Computed values

## infinite-layer CaCuO₂, P = 10 GPa
r2SCAN meta-GGA results
lowest optical phonon at the zone centre (negative if imaginary): 173.9 cm⁻¹

## Li6O(PO4)Cl (space group F-43m)
r²SCAN+rVV10 results
energy of formation: -2.39 eV/atom

## GaAlO₃ (space group R3m, no. 160)
r²SCAN+D3(BJ) results
mean electron mass: 0.34 m_e

## PtSnSe (space group R3)
r2SCAN meta-GGA results
density: 10.35 g/cm³
energy above competing phases: -103 meV/atom
cohesive energy: 4.46 eV/atom

## niobium-doped WS₂ with a dopant concentration of 10^20.32 cm⁻³, annealed at 600 °C after growth at 1050 °C, an anion share of 0.6 and a hydrogen partial pressure of 10^−3.5 bar
r²SCAN results
remark: hydrogen from H2 or its compound with the anion, whichever gives it the lower chemical potential
log10 of the holes per cm³: 20.32
acceptor level: 0.110 eV
log10 of the solubility per cm³: 20.72
supersaturation: -0.272 eV

## CrVWO6 (space group P42nm), transition: Néel
r²SCAN+U fit to orders, Monte Carlo results
Néel temperature by the fit to orders: 90 K

## Sr₂Tl₃Bi₅ (space group Cmmm, no. 65)
r2SCAN meta-GGA results
density: 9.46 g/cm³
energy above competing phases: 34 meV/atom
cohesive energy: 2.53 eV/atom
states at Fermi level: 0.28 per eV per atom

## Cr₂CCl₂ (space group P3̄m1, no. 164)
r²SCAN+rVV10 results
exfoliation energy: 19.1 meV/Å²